Computed values

Formula	Symmetry	Theory	Result
ordered ZnSe0.5S0.25Te0.25	Cm, no. 8	DFT-PBEsol	cell volume V 366.0 Å³; number of atoms in the cell 16; volume per atom 22.87 Å³
rubidium gold sulfide RbAuS	Cmcm, no. 63	SevenNet-l3i5 (machine-learned potential)	cell volume V 387.8 Å³; number of formula units Z 4
Pt8Al2Sb	C2/m	DFT-r2SCAN	cell volume V 346.1 Å³; number of atoms in the cell 22
Cu-Au-Bi compound CuAuBi3	P21/m, no. 11	PET-OMat-S (machine-learned potential)	cell volume V 259.9 Å³; number of formula units Z 2; volume per atom 25.99 Å³
chromium arsenide Cr3As	Pm-3n, no. 223	DFT-r2SCAN	cell volume V 105.0 Å³; number of atoms in the cell 8
S3SeY4	Cmmm, no. 65	DFT-r2SCAN	cell volume V 349.3 Å³; number of formula units Z 2
aluminum gallium arsenide Al2GaAs3	P3m1, no. 156	SevenNet-l3i5 (machine-learned potential)	cell volume V 283.8 Å³; number of atoms in the cell 12; volume per atom 23.65 Å³
ordered AlSb0.5As0.5	I-42d, no. 122	r²SCAN+rVV10	cell volume V (16 atoms) 412.2 Å³
LaLiO7P2	I-4m2, no. 119	PW91	cell volume V 242.4 Å³; number of formula units Z 2
indium vanadium oxide InVO3	P-1, no. 2	r²SCAN+U	cell volume V (10 atoms) 114.8 Å³; volume per atom 11.48 Å³
yttrium gallium fluoride YGaF6	Fm-3m, no. 225	DFT-r2SCAN	cell volume V 533.7 Å³; number of atoms in the cell 32
yttrium niobium vanadium oxide Y2NbVO8	I-4, no. 82	DFT-PBEsol	cell volume V (24 atoms) 286.4 Å³; volume per atom 11.93 Å³
Ti-Ta-Nb compound TiTa2Nb2	C2/m, no. 12	DFT (LDA)	cell volume V 169.4 Å³; number of formula units Z 2
YScO3	Pmn21	DFT-HSE06	cell volume V (Z = 4) 232.2 Å³; volume per atom 11.61 Å³
Co-Cu compound CoCu8	I4/mmm, no. 139	EAM (force field)	cell volume V (18 atoms) 211.5 Å³
BaPdS2	Cmcm	DFT-HSE06	cell volume V 413.5 Å³; number of formula units Z 4